Simulation summary

Within DFT (PBEsol), La2Rh3Al (R-3m, rhombohedral) is found to have a lowest zone-centre optic mode frequency (negative when imaginary) of 84.94 1/cm.

Ca2ZnCrN4 (Pmn21, orthorhombic) was studied in DFT (r2SCAN), where its energy offset between the first and second valence bands equals 0.00 eV.

A vacant O site in SrCu2O4 (I41/a, tetragonal) was studied in r²SCAN with HSE06 band edges (remark: further charges may be stable), where its free-to-bound emission linewidth at room temperature (hole capture in charge state 0) equals 0.30 eV.

Ga2AlIn2Sb5 (R3m, rhombohedral) was studied in SCAN+rVV10, where its enthalpy of formation equals -0.13 eV atom⁻¹.

the YbIrIn5 (001) surface (P4/mmm, tetragonal) (terminated by 2 In over Ir) was studied in DFT (r2SCAN), where its workfunction equals 3.95 eV.

Within r²SCAN+rVV10, Ca(NH2SO3)2·4H2O (C2/c, monoclinic) is found to have an E_above_hull of 65 meV/atom, an atomisation energy per atom of 3.98 eV atom⁻¹ and a crystal density of 2.08 g/cm³.

RbNb4Cl11 (Pmma) was studied in DFT (r2SCAN), where its E_above_hull equals 0.0 meV/atom, its atomisation energy per atom equals 4.22 eV atom⁻¹ and its crystal density equals 3.69 g/cm³.

Within HSEsol+SOC, Ge5SSe3Te (R3m, rhombohedral) is found to have a computed minimum vertical band gap of 0.642 eV.